First-principles data

PBE run on HgZnS2 (R3m) finished: unit cell volume (hexagonal axes) = 282.4 Å³, number of formula units Z = 3, volume per atom = 23.53 Å³
PBE run on Pb3ZrTi2O9 (Pm) finished: unit cell volume = 207.7 Å³, number of atoms in the cell = 15
PET-OMat-S (machine-learned potential) run on Pt4Ni3PdSi8 (Pm) finished: unit cell volume (16 atoms) = 226.2 Å³
r2SCAN run on ScTcB2 (Amm2) finished: unit cell volume = 87.44 Å³, number of formula units Z = 2, volume per atom = 10.93 Å³
PBEsol run on InGaAlN3 (Cm) finished: unit cell volume = 295.6 Å³, number of atoms in the cell = 24
PBE run on Rb2CdI2Cl2 (I4/mmm) finished: unit cell volume (14 atoms) = 547.1 Å³
PBE run on Al3NPAs (P3m1) finished: unit cell volume = 108.2 Å³, number of atoms in the cell = 6
EAM (force field) run on Cu5Ag3 (Amm2) finished: unit cell volume = 228.4 Å³, number of formula units Z = 2, volume per atom = 14.27 Å³
vdW-DF-cx run on CaZn2 (Imma) finished: unit cell volume (Z = 4) = 241.9 Å³, volume per atom = 20.16 Å³
HSE06 run on ordered ZnSe0.5Te0.5 (P3m1) finished: unit cell volume (12 atoms) = 312.7 Å³
r²SCAN+U run on FeTiF6 (P-1) finished: unit cell volume (8 atoms) = 107.6 Å³
PET-OMat-S (machine-learned potential) run on phenacite-type germanium nitride finished: unit cell volume (14 atoms) = 177.9 Å³
r²SCAN+rVV10 run on CsBa6Ru2Ir3O18 (C2/m) finished: unit cell volume = 944.4 Å³, number of formula units Z = 2, volume per atom = 15.74 Å³
SCAN run on ordered In0.2Ga0.2Al0.6P (R3m) finished: unit cell volume (hexagonal axes, 30 atoms) = 640.5 Å³
PET-MAD-S 1.6 (machine-learned potential) run on Ra2Sr4NiPdO10 (C2/m) finished: unit cell volume = 545.0 Å³, number of atoms in the cell = 36, volume per atom = 15.14 Å³
r²SCAN+rVV10 run on SnH3CPO3 (P21/c) finished: unit cell volume = 442.4 Å³, number of atoms in the cell = 36, volume per atom = 12.29 Å³
r²SCAN+SOC run on Sc2GaSb (Cmcm) finished: unit cell volume (16 atoms) = 365.2 Å³, volume per atom = 22.82 Å³
PBEsol run on plutonium monosilicide (PuSi) (F-43m) (remark: not the ground state) finished: unit cell volume = 253.5 Å³, number of formula units Z = 4, volume per atom = 31.69 Å³
LDA run on ordered In0.75Ga0.25P0.75As0.25 (Pm) finished: unit cell volume = 193.2 Å³, number of atoms in the cell = 8
r2SCAN run on RuVAsO6 (P42nm) finished: unit cell volume = 177.5 Å³, number of atoms in the cell = 18
r2SCAN run on La3Pd4Cu2 (C2/m) finished: unit cell volume (Z = 2) = 394.2 Å³, volume per atom = 21.90 Å³
SevenNet-l3i5 (machine-learned potential) run on Y2ScIn2 (Immm) (remark: doubtful: it relaxed to a cell whose proportions differ from the given one's by over 8%) finished: unit cell volume (10 atoms) = 275.1 Å³
r2SCAN run on MoNiRhPt (I-4m2) finished: unit cell volume (8 atoms) = 109.4 Å³
HSE06+D3(BJ) run on Mo2W2ReS9Te (Cm) finished: unit cell volume (30 atoms) = 523.5 Å³
r2SCAN run on Y3TaRu4 (P4/mmm) finished: unit cell volume = 147.6 Å³, number of atoms in the cell = 8, volume per atom = 18.45 Å³
PET-OMat-S (machine-learned potential) run on BeMg3STe3 (R3m) finished: unit cell volume (hexagonal axes) = 679.1 Å³, number of atoms in the cell = 24
MACE-MPA-0 (machine-learned potential) run on CuAuAgIn (I-4m2) finished: unit cell volume = 139.4 Å³, number of atoms in the cell = 8
r2SCAN run on Hf2ZrNi (P4/mmm) finished: unit cell volume (Z = 1) = 76.15 Å³
MACE-MPA-0 (machine-learned potential) run on YLuO3 (R-3c) finished: unit cell volume (hexagonal axes, 30 atoms) = 422.9 Å³, volume per atom = 14.10 Å³
r²SCAN+rVV10 run on Rb2HgZn2GeTe6 (C2/c) finished: unit cell volume (Z = 8) = 3352 Å³, volume per atom = 34.92 Å³
PBEsol run on Mo2CuAl9 (P312) finished: unit cell volume (Z = 1) = 178.4 Å³
r²SCAN+SOC run on In5NP2As2 (R3m) finished: unit cell volume (hexagonal axes) = 739.3 Å³, number of formula units Z = 3